DFT results

PET-MAD-S 1.6+D3(BJ) (machine-learned potential) gives an isolated sheet of In2 S1 Se1 (R3m) (thickness of 3 layers) a cleavage energy of 0.31 J/m².

MACE-MPA-0+D3(BJ) (machine-learned potential) predicts that an isolated sheet of Mo1 S4 W1 (Cm) (1L nanosheet) has a cleavage energy of 0.54 J/m².

DFT (LDA) gives an isolated sheet of Br1 In2 P1 (Pmn21) (1L nanosheet) a cleavage energy of 0.15 J/m².

PBE+D3(BJ) predicts that a sheet of Sb2Se2Te (R3m) (1 layer) has a cleavage energy of 0.46 J/m².

SevenNet-0+D3(BJ) (machine-learned potential) gives an isolated sheet of H2 Mg2 O3 (P-3m1) (1L nanosheet) a cleavage energy of 0.42 J/m².

PBE+D3(BJ) gives an isolated sheet of O8 Sn7 Zn1 (Cm) (1L nanosheet) a cleavage energy of 0.49 J/m².

DFT (LDA) gives an isolated sheet of S3 Sb2 (P-3m1) (1L nanosheet) a cleavage energy of 0.28 J/m².

DFT (LDA) predicts that an isolated sheet of beta-GaSe (thickness of 2 layers) has a cleavage energy of 0.14 J/m².

MACE-MPA-0+D3(BJ) (machine-learned potential) predicts that an isolated sheet of Bi1 S1 Sb1 Te2 (R3m) (thickness of 3 layers) has a cleavage energy of 0.41 J/m².

r²SCAN+rVV10 predicts that a sheet of BiSb5Se3Te6 (Cm) (1 layer) has a cleavage energy of 0.30 J/m².

DFT (LDA) predicts that an isolated sheet of Bi2 Sb2 Se1 Te5 (Cm) (thickness of 2 layers) has a cleavage energy of 0.38 J/m².

PBE+D3(BJ) predicts that a sheet of MoSTe (P-3m1) (2 layers) has a cleavage energy of 0.52 J/m².